| Formula | Space group | Functional | Volume [Å³ per atom] |
|---|---|---|---|
| ZnTaSbO$_6$ | P4$_2$nm | hybrid DFT (HSE06) | 11.4 |